Simulation summary

At the DFT (LDA) level, hexagonal indium(III) nitride shows a conventional cell volume (4 atoms) of 60.43 Å³. At the DFT-PBEsol level, Rh3Pt in I4/mmm (remark: doubtful: it relaxed to a cell whose proportions differ from the given one's by over 8%) shows a volume of the conventional unit cell of 111.0 Å³, a number of atoms in the cell of 8 and a volume per atom of 13.87 Å³. According to DFT-PBEsol, TaNbO5 in P2/m has a unit cell volume (Z = 2) of 192.8 Å³. According to MACE-MPA-0 (machine-learned potential), HgIrO3 in Cmcm has a unit cell volume of 278.6 Å³ and a number of atoms in the cell of 20. At the GFN1-xTB (tight binding) level, Ga4NAs2P in P3m1 shows a cell volume V of 167.0 Å³ and a number of atoms in the cell of 8. According to DFT-PBE, Al2CO in R3m has a unit cell volume (hexagonal axes) of 138.9 Å³ and a number of atoms in the cell of 12. At the r2SCAN+rVV10 level, Cu5Al25TeS39 in P1 shows a volume of the unit cell of 1424 Å³ and a number of atoms in the cell of 70. According to DFT (LDA), Ga2SeTe2 in R-3m has a unit-cell volume (hexagonal axes, 15 atoms) of 357.7 Å³. According to DFT-PBEsol, NiCuAl2 in P4/mmm has a cell volume V of 49.01 Å³ and a number of formula units Z of 1. At the r2SCAN+rVV10 level, CaAl2As2 in R-3m shows a volume of the unit cell (hexagonal axes, 15 atoms) of 345.9 Å³ and a volume per atom of 23.06 Å³. According to DFT-r2SCAN, LiSrAs in P-6m2 has a cell volume V of 72.45 Å³ and a number of formula units Z of 1. At the DFT (LDA) level, CO2 in P42/mnm shows a unit cell volume of 47.42 Å³ and a number of atoms in the cell of 6. According to DFT-PBEsol, Sr2LaTaO6 in C2/m has a unit cell volume of 298.4 Å³ and a number of atoms in the cell of 20. According to AM05, In4AlAsSb4 in R3m has a cell volume (hexagonal axes) of 974.2 Å³ and a number of formula units Z of 3. At the rMS-RPBEl level, MnRuAl in P4/nmm shows a unit cell volume (6 atoms) of 74.98 Å³ and a volume per atom of 12.50 Å³. According to PBEsol+D3(BJ), BaSrO2 in P4/mmm has a unit-cell volume of 74.49 Å³ and a number of atoms in the cell of 4.